Formula	Symmetry	Functional	Remark	Highest-frequency Γ mode without LO–TO splitting [cm⁻¹]
F	C2/m	rVV10	without LO-TO splitting	906